Simulation summary

Within DFT-PBE, Cs1 I3 Sn1 (Pnma) is found to have a cell volume of 946.0 Å³ and a number of atoms in the cell of 20.
Within r²SCAN+rVV10, C17H16N2O5 (Cc) is found to have a unit cell volume (Z = 4) of 1498 Å³.